DFT results

Q: What does vdW-DF3-opt1 give for LaBi₂O₄Br (P4/mmm) (+1.6% uniaxial strain along [100])?
A: The strain energy is 1.636 meV per atom and the σ (uniaxial, tension positive) is 1.822 GPa.

Q: What does N12 give for BaMgAgGa (R3m) (+1.2% uniaxial strain along [0001]) (remark: doubtful)?
A: The strain energy is 0.484 meV per atom.

Task: estimate the LDA result for CaZn₃SeTe₃ (R3m) (+0.8% biaxial strain in the (0001) plane).
Answer: strain energy 1.018 meV per atom and mean in-plane normal stress in the tension-positive convention 0.699 GPa

Q: What does r²SCAN give for CrMn3Ni2 (Amm2) (+2.4% biaxial strain in the (001) plane) (remark: doubtful: two programs disagree under PBEsol)?
A: The strain energy is 16.43 meV per atom.

Q: What does GFN1-xTB (tight binding) give for rhombohedral graphite (C) (+3.38% shear strain between [1-100] and [11-20])?
A: The strain energy is 12.70 meV per atom and the stress in shear is 14.09 GPa.

Task: estimate the r²SCAN result for Cd2Zn3SSe4 (R3m) (-4.5% biaxial strain in the (11-20) plane).
Answer: strain energy 31.94 meV per atom and mean in-plane normal stress in the tension-positive convention -4.565 GPa

Q: What does r²SCAN give for Pt₂Cu₅Ni (I4/mmm) (+2% biaxial strain in the (100) plane, other dimensions held) (remark: doubtful: two programs disagree under PBEsol)?
A: The strain energy is 12.89 meV per atom.

Q: What does GGA-PBEsol give for cubic MgO₂ (-1.5% uniaxial strain along [001])?
A: The strain energy is 1.499 meV per atom and the σ (uniaxial, tension positive) is -3.415 GPa.

Q: What does HSE give for HfCu₂ (P6/mmm) (+1.5% biaxial strain in the (0001) plane) (remark: doubtful)?
A: The strain energy is 6.095 meV per atom.

Task: estimate the PET-OMat-S (machine-learned potential) result for ordered In₀.₅Al₀.₅P (I-42d) (-1.5% biaxial strain in the (001) plane).
Answer: strain energy 3.523 meV per atom and mean in-plane normal stress in the tension-positive convention -1.637 GPa

Q: What does rev-vdW-DF2 give for SnBiSe₃ (R-3) (-0.8% biaxial strain in the (0001) plane)?
A: The strain energy is 0.897 meV per atom and the mean in-plane normal stress in the tension-positive convention is -0.592 GPa.

Task: estimate the PET-OMat-S (machine-learned potential) result for Ba₂HfGeO₆ (P4/mmm) (-1% uniaxial strain along [100]).
Answer: strain energy 1.048 meV per atom and σ (uniaxial, tension positive) -2.468 GPa

Task: estimate the vdW-DF3-opt2 result for Si₄C₃Ge (I-42m) (+0.5% uniaxial strain along [110]).
Answer: strain energy 0.285 meV per atom and σ (uniaxial, tension positive) 1.560 GPa

Task: estimate the MACE-MPA-0 (machine-learned potential) result for URe₂ (Cmcm) (+1% biaxial strain in the (001) plane).
Answer: strain energy 3.548 meV per atom and mean in-plane normal stress in the tension-positive convention 3.093 GPa

Q: What does GGA-PBEsol give for Ba₂Lu₂O₅ (P4/mmm) (-1.5% biaxial strain in the (001) plane)?
A: The strain energy is 5.655 meV per atom and the mean in-plane normal stress in the tension-positive convention is -3.602 GPa.

Task: estimate the GGA-PBEsol result for MgGeN₂ (I-42d) (-2.4% biaxial strain in the (110) plane).
Answer: strain energy 11.83 meV per atom and mean in-plane normal stress in the tension-positive convention -6.596 GPa